First-principles data

| Compound | Space group | System | Theory | Remark | Result | measured |
|---|---|---|---|---|---|---|
| ScTiSbO6 | P-31c, #163 | Vac_Sc | r²SCAN with HSE06 band edges | further charges may be stable | unpaired electrons (charge +2) 1; unpaired electrons (charge +1) 2; unpaired electrons (charge -3) 0.00 | - |
| zinc tin phosphide ZnSnP14 | Pnma, #62 | - | PBEsol | - | volume 19.3 Å³/atom | - |
| Si0.3333O0.6667 glass | - | S_Si | HSE06 | this method failed its lab check; a learned potential made the glass; HSE06 spreads holes too much in silica | standard deviation over sites of the transition level above valence band (+2/+1) 0.55 eV; standard deviation over sites of the transition level above valence band (+1/0) 0.27 eV; standard deviation over sites of the transition level above valence band (0/-1) 0.19 eV; standard deviation over sites of the transition level above valence band (+2/0) 0.33 eV | - |
| MgPd3Al3 intermetallic | R-3m, #166 | - | r²SCAN | - | field gradient Vzz (Mg) 2.21 ×10²¹ V/m²; field gradient's asymmetry (Mg) 0.00; quadrupole coupling size (Mg) 10.6 MHz; highest NQR line (Mg) 3.18 MHz; field gradient Vzz (Pd) 3.23 ×10²¹ V/m²; field gradient's asymmetry (Pd) 0.14 | - |
| BaPdCuGa | R3m | -3% biaxial strain in the (0001) plane | PBEsol | - | density of states within about 0.2 eV of the Fermi level 0.618 states/eV per atom; mean Fermi velocity 5.160 10⁵ m/s; mean in-plane stress, positive in tension -4.387 GPa | - |
| cerium praseodymium neodymium nitride Ce3PrNd2N6 | C2/m, #12 | - | r²SCAN | 4f levels left out | calculated band gap 0.00 eV | - |
| indium chloride InCl3 | R-3, #148 | pressurized to 3 GPa | r²SCAN+D3(BJ) | - | lowest optical phonon at the zone centre (negative if imaginary) 68.34 cm⁻¹ | - |
| titanium iron silicide Ti2FeSi2 | C2/m, #12 | (001) face, outermost layer Ti, subsurface Si | r²SCAN | - | surface energy 2.25 J/m2 | - |
| ZnSnAs2 | P-4m2 | - | r²SCAN | - | density 5.490 g/cm³; mean distance to the nearest neighbour 2.502 Å; lattice constant a 4.161 Å; lattice constant c 5.835 Å; mean distance from the As site to its 4 nearest neighbours 2.544 Å | ZnSnAs2 (chalcopyrite, I-42d): density = 5.53 g/cm³ (pycnometric) |
| CeNiSn3 intermetallic | Cmmm, #65 | - | r²SCAN | - | mean Bader basin volume (Ce) 23.1 Å³; mean Bader basin volume (Ni) 16.4 Å³; mean Bader basin volume (Sn) 26.9 Å³ | - |
| BaAg2SiTe3S | Cm, #8 | n-type carriers | r²SCAN + spin-orbit coupling | The undoped crystal's own electrons and holes change the coefficient by 10 μV/K or more up to 10¹⁸ per cm³ at 900 K, and the second set's often at heavier doping and lower temperature too. Those values hang on the gap, and on giving electrons and holes the same relaxation time. r2SCAN usually makes a gap too narrow. HSE06 gives these bands a gap of 1.28 eV | Seebeck coefficient at 600 K (doping 1e+18 per cm³) -516 μV/K; Seebeck coefficient at 600 K (doping 1e+19 per cm³) -322 μV/K; Seebeck coefficient at 600 K (doping 1e+20 per cm³) -154 μV/K; Seebeck coefficient at 600 K (doping 1e+21 per cm³) -56 μV/K | - |
| SnGe5 | P21/m | (010) surface, 8.2 Å film, hydrogen-capped | HISS | doubtful: this k-mesh is coarse for a metal | surface electron affinity 3.20 eV | - |
| BaInGeF | P4/nmm | - | HSE06 + spin-orbit coupling | - | undoped Seebeck coefficient with scattering by density of states (600 K) -12 μV/K; undoped Seebeck coefficient with scattering by density of states (900 K) -16 μV/K | - |
| ZnGe2O5 | P-1, #2 | - | PBEsol | - | hole mass (harmonic mean over directions) 2.571 m_e | - |
| thallium silver fluoride TlAg6F12 | R-3, #148 | - | r²SCAN | - | electron density of states mass 9.1 m_e; effective density of conduction states at 300 K 6.9e+20 per cm³; distance to the next conduction band of its spin 0.00 eV; distance to the conduction bottom of the other spin 1.32 eV; hole mass 7.9 m_e; hole density of states mass 11 m_e | - |
| ZrTiZn6 | P-6m2 | - | r²SCAN | - | bulk modulus 112 GPa | - |
| SnS/PtTeS vdW heterojunction | - | - | r²SCAN+rVV10 | unreliable, as it has next to no gap | binding energy 22.56 meV/Å²; spacing 3.015 Å; interface dipole -0.788 eV | - |
| lithium bromide LiBr | - | Li vacancy (Vac_Li) diffusion, rock-salt, q = -1 | CCSD(T) embedded in RPA+ | - | migration barrier (one hop, over the shortest distance, 3.87 Å) 0.37 eV | - |
| Li4SeO5 | C2/c, #15 | H_i, at the defect's most favorable μ limit | r²SCAN with HSE06 band edges | - | formation energy with Fermi level at valence band top (charge +1) -1.13 eV; formation energy with Fermi level at valence band top (charge 0) 2.03 eV; formation energy with Fermi level at valence band top (charge -1) 5.66 eV | - |
| ordered Sr0.5Ca0.5Zn | Fm-3m, #225 | - | r²SCAN | - | absorption of a small sphere in water (400 to 700 nm) 35 μm²/μm³; absorption of a small sphere in water (700 to 1350 nm) 8.2 μm²/μm³ | - |
| Al2O3(0001) [R-3c] with a TmAu(111) [Pm-3m] overlayer | - | - | r²SCAN+rVV10 with HSE06 band edges | this method failed a lab check: a barrier's change between two metals on one substrate; 4f levels left out | electron barrier 2.88 eV; hole barrier 5.32 eV | - |
| indium titanium nitride In2Ti5N3 | R-3m, #166 | - | PBEsol | - | calculated band gap 0.00 eV | - |
| LaAlO3(11-20) [R-3c]/Bi2Sn2O7(110) [Fd-3m] interface | - | - | r²SCAN+rVV10 | - | work of separation 1.24 J/m²; shortest distance across 1.89 Å; interface dipole 0.73 eV | - |
| Na2Zn2O3 | P43212 | (111) surface | r²SCAN | - | surface energy 0.85 J/m2 | - |
| Sr2PtZn intermetallic | P2_1/m, #11 | - | PET-OMat-S (machine-learned potential) | - | bulk modulus 32 GPa | - |
| In contact on AlSb(001) | - | - | r²SCAN | - | interface energy 0.33 J/m² | - |
| rubidium strontium zinc chloride RbSrZnCl5 | C2/c, #15 | - | r²SCAN+rVV10 | - | electron mass (along b) 0.45 m_e; electron mass (at 11° from the normal to the bc plane) 0.46 m_e; electron mass (at 11° from c) 0.53 m_e | - |
| silver aluminum molybdenum oxide AgAlMo2O8 | C2/c, #15 | - | r²SCAN | - | formation energy -2.13 eV/atom | - |
| Y2Ag intermetallic | I4/mcm, #140 | - | vdW-DF3-opt1 | without LO-TO splitting | highest zone-center phonon 141 cm-1 | - |
| rubidium cerium chloride RbCeCl4 | Pnma, #62 | - | r²SCAN+U | - | formation energy -2.58 eV/atom | - |
| KDP (KH2PO4) | I-42d, #122 | - | r²SCAN | - | quadrupole coupling size (O) 5.63 MHz; highest NQR line (O) 1.60 MHz | - |
| hafnium palladium arsenide HfPdAs | P-62m, #189 | - | r²SCAN | - | electrons per atom (filled shells, Hf 5d) 3.1; band centre from the Fermi level (filled shells, Hf 5d) -3.22 eV; electrons per atom (filled shells, Pd 4d) 9.1; band centre from the Fermi level (filled shells, Pd 4d) -4.22 eV; electrons per atom (filled shells, As 4s) 1.5; band centre from the Fermi level (filled shells, As 4s) -12.86 eV | - |